Calculated properties

trigonal ZrNb3Al2C2 [P3m1], boron on the carbon site (B_C) (next to 3 Nb and 3 Zr), 1 in 8 by GGA-PBEsol (remark: doubtful) → ΔE_sub 0.84 eV